Simulation summary

According to r²SCAN, tetragonal iron thiogallate (I-42m, No. 121) has a main component Vzz of the EFG tensor at S of -9.93 ×10²¹ V/m², a S quadrupolar asymmetry parameter ηQ of 0.61, a size of the S NMR quadrupolar coupling CQ of 16.7 MHz and a maximum sulfur nuclear quadrupole resonance (NQR) frequency of 8.84 MHz.